Computed values

LaNiCu₂ (space group #2) by DFT (r2SCAN) => C45 0.9 GPa, C46 2.5 GPa, C56 -0.5 GPa
interface between Bi(0001) and CeO₂(110) by r2SCAN+rVV10 with HSE06 band edges => n-SBH 1.08 eV
cubic Cu₃VS₄(110)/β-TeO₃(011̄2) by r2SCAN+rVV10 with HSE06 band edges => hole barrier from Cu₃VS₄ into TeO₃ 2.15 eV, electron barrier from TeO₃ into Cu₃VS₄ 1.00 eV
Ti₆FeAs₂ (space group #189) by DFT (r2SCAN) => N(EF) 0.61 per eV per atom
Na₂NpSnO₆ (space group #14) by hybrid DFT (HSE06) => calculated band gap 3.42 eV
Cd₄Al₆MoO₁₆ (space group #217), In_Cd center, in the growth environment that most promotes this defect by r2SCAN with HSE06 band edges => formation energy (EF = Eg/2) -0.08 eV
melilite-type Sr₂MgGe₂O₇, O 1s by hybrid DFT (HSE06) => binding energy below the valence band edge 526.61 eV
Cs₂KScF₆ (space group #225) by hybrid DFT (HSE06) => calculated band gap 9.17 eV
YSc₃O₆ (space group #11) by DFT (r2SCAN) => highest phonon frequency ω_max 717 1/cm, frequency of the highest longitudinal optical (LO) mode at the Γ point 717 1/cm, average phonon wavenumber 359 1/cm, Debye temperature from the mean phonon frequency 689 K, largest phonon DOS gap 0 1/cm, phonon zero-point energy EZP 66.8 meV per atom
SrCa(O₂)₂ (space group #5) by strained cells' levels (r2SCAN, without spin-orbit coupling) => hole deformation potential 1.5 eV
Sc₂ZnGa₃ (space group #156) by DFT (r2SCAN) => principal EFG component Vzz at the Zn site 3.94 ×10²¹ V/m², EFG asymmetry parameter η at the Zn site 0.00, absolute value of eQV_zz/h at the zinc nucleus 11.6 MHz, highest nuclear quadrupole resonance frequency of zinc 3.49 MHz
HgGa4Sb4Te (space group R3m), at 300 K by r2SCAN+rVV10 => third-order anharmonic force in classically sampled thermal configurations as a percent of the harmonic force 18, percent of heat-carrying phonon scattering due to four-phonon processes 25, wave-like tunneling share of κL in percent 3
BaIrGa₂(112̄0) slab (space group #166), slab thickness = 12.8 Å by r2SCAN+SOC => calculated band gap 0.00 eV
C₁₆H₄F₆P₂Se₂ (space group #2), 1.5 GPa by HSE12 => average electron effective mass 3.04 m_e
Ti₃Nb₂Ge₃ (space group #193) by linear response in r2SCAN => EPC constant λ 0.43
Zr₃In (space group #194) by hybrid DFT (HSE06) => electronic density of states near the Fermi level (within about 0.2 eV) 0.659 states/eV per atom
AsN₉ (space group #14) by r2SCAN+rVV10 => crystallographic density Dx 2.45 g/cc, decomposition energy (negative if stable) 672 meV per atom, cohesive energy 3.99 eV per atom
TiNbFe₃Pt₃ (space group #47), 2/2 superlattice by DFT (PBEsol) => mean interatomic distance between titanium and its 12 nearest neighbouring atoms 2.673 Å
CdAlPd₂ (space group #225) by DFT (r2SCAN) => crystallographic density Dx 9.360 g/cc, mean nearest-neighbor separation 2.728 Å, lattice parameter a 6.299 Å, mean interatomic distance between aluminum and its 8 nearest neighbouring atoms 2.728 Å
Ca₆AgIn (space group #139) by DFT (r2SCAN) => shear modulus μ 14.3 GPa, Young's modulus (Y) 35.8 GPa, Poisson's ratio σ 0.25, crystallographic density Dx 2.76 g/cc, bulk modulus B 24.1 GPa, universal anisotropy 0.89
YGeSb (space group #63) by DFT (r2SCAN) => n(Y 4d) per atom summed over filled states 2.1, occupied Y 4d band center relative to the Fermi level -2.73 eV, n(Ge 4s) per atom summed over filled states 1.4, occupied Ge 4s band center relative to the Fermi level -8.57 eV, n(Ge 4p) per atom summed over filled states 2.9, occupied Ge 4p band center relative to the Fermi level -2.85 eV
Pu₅Ru₃ (space group #140) by DFT (r2SCAN) => mean Bader basin volume V_Bader of Pu 21.3 Å³, mean Bader basin volume V_Bader of Ru 22.9 Å³
Zr₂TiIr₃ (space group #74) by DFT (r2SCAN) => n(Zr 4d) per atom summed over filled states 3.1, occupied Zr 4d band center relative to the Fermi level -2.86 eV, n(Ti 3d) per atom summed over filled states 2.8, occupied Ti 3d band center relative to the Fermi level -2.97 eV, n(Ir 5d) per atom summed over filled states 7.9, occupied Ir 5d band center relative to the Fermi level -3.35 eV
PuGeF₆ (space group #166) by r2SCAN+U => n(Ge 4p) per atom summed over filled states 0.7, DOS-weighted average of E − E_VBM over occupied Ge 4p states -5.40 eV, n(F 2p) per atom summed over filled states 5.5, DOS-weighted average of E − E_VBM over occupied F 2p states -4.16 eV
calcium iodide (CaI₂) (space group #164) by r2SCAN+rVV10 => highest phonon frequency ω_max 229 1/cm, frequency of the highest longitudinal optical (LO) mode at the Γ point 229 1/cm, average phonon wavenumber 103 1/cm, Debye temperature from the mean phonon frequency 198 K, largest phonon DOS gap 59 1/cm, phonon zero-point energy EZP 19.2 meV per atom
Mg₅Zn₆Al (space group #71) by DFT (r2SCAN) => principal EFG component Vzz at the Al site 0.27 ×10²¹ V/m², EFG asymmetry parameter η at the Al site 0.63, absolute value of eQV_zz/h at the aluminum nucleus 0.960 MHz, highest nuclear quadrupole resonance frequency of aluminum 0.270 MHz
Ga₃AlP₄ (space group #121) by hybrid DFT (HSE06) => calculated smallest direct gap 2.30 eV, calculated Eg^SOC 2.25 eV
In₇Ga₃ (space group #2) by DFT (r2SCAN) => N(EF) 0.36 per eV per atom
ScMgIr₂ (space group #123) by DFT (r2SCAN) => ε2^inter(3 eV) 9.8, ε2^inter(5 eV) 12
PdAuZn (space group #8) by DFT (r2SCAN) => DOS at the Fermi level (SOC included) 0.22 per eV per atom
scheelite-type calcium molybdate, Mn_Mo center, in the growth environment that most promotes this defect by r2SCAN with HSE06 band edges (remark: further charges may be stable) => formation energy (EF = Eg/2) 1.65 eV
Al₂B₃N₅ (space group #119), 10 GPa by PBEsol+D3(BJ) => calculated minimum direct band gap 3.187 eV